Simulation summary

La32N31Se [#221] by r2SCAN -> density 6.79 g/cc, energy above the convex hull of competing phases 24 meV atom⁻¹, cohesive energy (E_coh) 5.86 eV atom⁻¹, DOS at the Fermi level 0.08 per eV per atom
fluorite-type PrH2(110)/c-BN(110) by r²SCAN+rVV10 (remark: this method failed a lab check: work of separation) -> ideal work of separation 0.952 J m⁻²
Ba2PO3N [#62], 300 K by r2SCAN -> κL along a 1.3 W/mK, lattice thermal conductivity along the b axis 1.4 W/mK, κ_lat (c axis) 1.1 W/mK
GaBi [#129] by r²SCAN+rVV10 -> strain ε of the layer when freed from the bulk -3.1 %, bulk layer spacing d 5.70 Å, shortest interlayer contact 3.72 Å